DFT results

crystal & space group & system & functional & remark & result \\
\hline
GaZn$_{3}$ & I4/mmm, tetragonal & - & r2SCAN meta-GGA & - & ε′(633 nm) -29; imaginary part of the dielectric constant at a wavelength of 633 nm 11 \\
CsP$_{5}$ & Pmc2$_{1}$, orthorhombic & - & r2SCAN+rVV10 & - & heat of formation -0.33 eV/atom \\
HfRh3Zn2 & P-3m1 & - & r2SCAN meta-GGA & - & DOS at E$_{F}$ with SOC 0.28 per eV per atom; spin-orbit-corrected cohesive energy E$_{coh}$ 4.89 eV/atom \\
MgBe2Te3 & Cc & interstitial Be & HSE06 hybrid DFT & further charges may be stable & (+2/0) charge transition level above the VBM 1.74 eV; (+2/0) charge transition level below the CBM 1.02 eV; (0/−2) charge transition level above the VBM 2.15 eV; (0/−2) charge transition level below the CBM 0.61 eV \\
AuCu3-type Tl$_{3}$La & - & - & r2SCAN meta-GGA & - & DOS at E$_{F}$ with SOC 0.67 per eV per atom \\
FeAu5 & P-62m & - & r2SCAN meta-GGA & - & C$_{abs}$/V of a small sphere in water (400–700 nm) 21 μm²/μm³; C$_{abs}$/V of a small sphere in water (700–1350 nm) 4.4 μm²/μm³ \\
Ag3Bi3AlS8 & R-3m & - & r2SCAN meta-GGA & - & average QTAIM charge of Ag 0.53 e; average QTAIM charge of Bi 1.33 e; average QTAIM charge of Al 2.33 e; average QTAIM charge of S -0.99 e \\
Ni$_{2}$PrP$_{2}$ (103) surface & I4/mmm, tetragonal & Ni termination above P & r2SCAN meta-GGA & - & work function Φ 3.68 eV \\